We ran r²SCAN+rVV10 on GeSb₂Se₄ in No. 8 and found that its unit cell volume (Z = 2) is 363.8 Å³.

When LaRhGe in P4/nmm is calculated with r²SCAN+rVV10, the unit cell volume is 129.9 Å³ and the number of formula units Z is 2.

When Ti₂Ag in No. 139 is calculated with DFT (PBEsol), the unit cell volume is 99.27 Å³, the number of formula units Z is 2 and the volume per atom is 16.55 Å³.

When GeSiO₄ in No. 187 is calculated with DFT (PBEsol) (remark: doubtful), the unit cell volume (12 atoms) is 232.0 Å³.

We ran DFT-LDA on YHSe2 in Pmn21 and found that its unit cell volume is 177.6 Å³ and its number of atoms in the cell is 8.

When LiMg₄Pd₄GeSb₃ in No. 160 is calculated with r²SCAN+rVV10, the unit cell volume (hexagonal axes) is 733.2 Å³ and the number of formula units Z is 3.

When Cd₂Pb₂ZnSe₅ in No. 160 is calculated with Hartree-Fock, the unit cell volume (hexagonal axes) is 1035 Å³ and the number of atoms in the cell is 30.

When Y₂Ga₂AlN₅ in No. 160 is calculated with PET-OMat-S (machine-learned potential), the unit cell volume (hexagonal axes, 30 atoms) is 424.2 Å³ and the volume per atom is 14.14 Å³.

We ran SevenNet-l3i5 (machine-learned potential) on CsMnSb in P4/nmm and found that its unit cell volume (Z = 2) is 227.0 Å³.

When In₃AlAs₄ in No. 1 is calculated with DFT-LDA, the unit cell volume is 211.4 Å³ and the number of formula units Z is 1.

We ran r2SCAN meta-GGA on CaPtOF₂ in No. 31 and found that its unit cell volume (80 atoms) is 1061 Å³.

We ran DFT (PBEsol) on MgCr2O4 in I41/amd and found that its unit cell volume is 284.9 Å³ and its number of formula units Z is 4.

When MgPt3O8 in R-3m is calculated with r²SCAN+D3(BJ), the unit cell volume (hexagonal axes) is 420.5 Å³ and the number of atoms in the cell is 36.

We ran GFN1-xTB (tight binding) on Al₄NP₂As in No. 6 and found that its unit cell volume is 152.2 Å³ and its number of formula units Z is 1.

When NaHF2 in Pnnm is calculated with HSE06 hybrid DFT, the unit cell volume (Z = 2) is 90.26 Å³ and the volume per atom is 11.28 Å³.

We ran r2SCAN meta-GGA on SrCaSc₂As₂O₂ in No. 6 and found that its unit cell volume is 173.7 Å³ and its number of formula units Z is 1.

When Y5Ga4 in C2/m is calculated with DFT (PBEsol), the unit cell volume (Z = 2) is 430.3 Å³ and the volume per atom is 23.91 Å³.

We ran AM05 on CaAlBr₆ in No. 225 and found that its unit cell volume is 1189 Å³ and its number of atoms in the cell is 32.

We ran r2SCAN meta-GGA on wurtzite SiGe and found that its unit cell volume (4 atoms) is 85.13 Å³.

When K₂LiTaSe₄ in No. 70 is calculated with r²SCAN+rVV10, the unit cell volume is 1908 Å³ and the number of atoms in the cell is 64.

When Ta₃Ni in No. 123 is calculated with r2SCAN meta-GGA, the unit cell volume (4 atoms) is 64.76 Å³.

We ran HSE06 hybrid DFT on ZnTl₃AsSe₄ in No. 1 and found that its unit cell volume (9 atoms) is 264.5 Å³ and its volume per atom is 29.39 Å³.

When Pb₂SnTiO₆ in No. 225 is calculated with DFT (PBEsol), the unit cell volume (Z = 4) is 510.1 Å³.

We ran DFT-LDA on germanium monosulfide (GeS) in No. 216 and found that its unit cell volume is 207.3 Å³ and its number of formula units Z is 4.